DFT results

PET-MAD-S 1.6 (machine-learned potential) predicts that HfTa$_{2}$MoC$_{3}$ [Cm] has a unit cell volume (Z = 2) of 171.8 Å³ and a volume per atom of 12.27 Å³.
DFT-r2SCAN predicts that ScCo6Ge6 [P6/mmm] has a cell volume of 166.5 Å³ and a number of atoms in the cell of 13.
DFT-r2SCAN gives BaLuCuS$_{3}$ [Cmcm] a conventional cell volume (24 atoms) of 541.9 Å³.
DFT-PBE predicts that SnWO5 [I4mm] has a cell volume V (Z = 2) of 267.7 Å³.
DFT-PBEsol gives Zr$_{2}$AuCu [P4/mmm] a cell volume of 72.36 Å³ and a number of formula units Z of 1.
AM05 gives pyrite-type platinum diantimonide [Pa$\bar{3}$] a conventional cell volume (12 atoms) of 268.7 Å³.
PET-MAD-S 1.6 (machine-learned potential) gives Ti$_{3}$AuAl$_{2}$ [Cmmm] a unit cell volume of 192.0 Å³ and a number of formula units Z of 2.
DFT-PBEsol gives Nb$_{6}$MoZn [I4/mmm] a unit-cell volume of 269.6 Å³ and a number of formula units Z of 2.
DFT-PBEsol predicts that NiIn2 [Fm-3m] has a unit cell volume of 230.4 Å³ and a number of formula units Z of 4.
DFT-r2SCAN gives LiSiS [P$\bar{3}$m1] a conventional cell volume (Z = 2) of 112.0 Å³ and a volume per atom of 18.66 Å³.
DFT (LDA) gives Sn$_{3}$CdS$_{4}$ [Pm$\bar{3}$m] a volume of the unit cell of 176.8 Å³ and a number of formula units Z of 1.
PET-OMAD-S+D3(BJ) (machine-learned potential) predicts that ScGaN$_{2}$ [R$\bar{3}$m] has a cell volume V (hexagonal axes) of 120.6 Å³ and a number of formula units Z of 3.
r²SCAN+rVV10 predicts that Sc$_{2}$NbSbO$_{8}$ [Cmmm] has a cell volume V (Z = 2) of 286.3 Å³.
MACE-MPA-0 (machine-learned potential) gives InAlN$_{2}$ [P$\bar{4}$m2] a cell volume V of 51.74 Å³, a number of formula units Z of 1 and a volume per atom of 12.93 Å³.
PET-MAD-S 1.6 (machine-learned potential) gives MgPb2Zn5Te8 [P3m1] a unit cell volume of 527.2 Å³ and a number of atoms in the cell of 16.
DFT-r2SCAN gives BiSF [I4/m] a unit cell volume of 627.1 Å³, a number of formula units Z of 8 and a volume per atom of 26.13 Å³.
r²SCANh gives LuGa(BO$_{3}$)$_{2}$ [R$\bar{3}$] a volume of the unit cell (hexagonal axes, 30 atoms) of 294.0 Å³.
DFT-PBE predicts that In$_{3}$AlGa$_{2}$P$_{3}$As$_{3}$ [P31m] has a conventional cell volume (12 atoms) of 300.0 Å³ and a volume per atom of 25.00 Å³.
DFT-PBEsol predicts that ScAu$_{2}$Sn [R$\bar{3}$m] has a unit cell volume (hexagonal axes) of 229.9 Å³ and a number of atoms in the cell of 12.
DFT-PBEsol predicts that Cd$_{3}$Hg$_{3}$S$_{3}$TeSe$_{2}$ [P31m] has a volume of the unit cell of 333.2 Å³ and a number of atoms in the cell of 12.
BEEF-vdW gives AuZnAl$_{4}$ [I4$_{1}$/amd] a unit cell volume (Z = 4) of 439.4 Å³ and a volume per atom of 18.31 Å³.
r²SCAN+rVV10 predicts that C2H4LiN5O6 [C2/c] has a volume of the conventional unit cell of 705.6 Å³, a number of atoms in the cell of 72 and a volume per atom of 9.800 Å³.
PET-OMat-S (machine-learned potential) predicts that HgZn2Sn3P6 [P-4m2] has a unit cell volume of 290.6 Å³, a number of formula units Z of 1 and a volume per atom of 24.22 Å³.
DFT (LDA) predicts that HfSe$_{2}$ (hafnium diselenide) [R$\bar{3}$m] has a cell volume (hexagonal axes) of 216.8 Å³, a number of atoms in the cell of 9 and a volume per atom of 24.09 Å³.
DFT-PBEsol predicts that BaPbZr$_{2}$O$_{6}$ [Pmm2] has a volume of the unit cell (Z = 1) of 146.1 Å³.
DFT-PBE gives CdBeSeTe [Pmm2] a volume of the conventional unit cell of 103.6 Å³, a number of atoms in the cell of 4 and a volume per atom of 25.90 Å³.
rVV10 predicts that CuAl$_{6}$Si$_{2}$ [P$\bar{6}$2m] has a cell volume V (Z = 1) of 144.7 Å³.
MS2 predicts that skutterudite CoAs3 [Im-3] has a conventional cell volume of 541.1 Å³ and a number of formula units Z of 8.
PW91 gives PbZn$_{4}$S$_{5}$ [R3m] a unit cell volume (hexagonal axes) of 686.8 Å³ and a number of atoms in the cell of 30.
MACE-MPA-0 (machine-learned potential) predicts that Li$_{2}$MnF$_{6}$ (lithium hexafluoromanganate(IV)) [P4$_{2}$/mnm] has a unit-cell volume of 196.8 Å³ and a number of atoms in the cell of 18.
PBE+U predicts that Cs$_{2}$TlCoF$_{6}$ [C2/m] has a unit cell volume (Z = 2) of 403.6 Å³.
DFT-r2SCAN predicts that CoRu5Ni2Cu6 [Amm2] has a unit cell volume (Z = 2) of 338.5 Å³ and a volume per atom of 12.09 Å³.